Simulation summary

Rb$_{3}$Bi$_{2}$P$_{3}$O$_{12}$ (space group Ia$\bar{3}$d, No. 230)
functional: r²SCAN
volume: 14.9 Å³/atom